Calculated properties

Nb2MoWSe8 (space group Pm)
functional: r²SCAN+D3(BJ)
conventional cell volume: 253.2 Å³
number of formula units Z: 1
volume per atom: 21.10 Å³